Calculations on Mn2OCl2 (I-4m2) with r²SCAN+U yield a magnetic moment of 0.00 μB/formula unit.